First-principles data

| Compound | Space group | System | Method | Result |
|---|---|---|---|---|
| BiSc2TeO8 | Cmmm | - | r²SCAN | interband ε2 (3 eV) 1.6; interband ε2 (5 eV) 1.9 |
| HfRh3B | Pm-3m | (221) surface | r²SCAN | surface energy 2.41 J/m² |
| NaLiZn$_3$O$_4$ | Cm, no. 8 | - | r²SCAN | nearest neighbours (Li–O) 1.84 Å; nearest neighbours (Zn–O) 1.91 Å; nearest neighbours (Na–O) 2.45 Å |
| In$_2$AlGaPAs$_3$ | Cm, no. 8 | - | HSE06 | formation energy -0.44 eV per atom |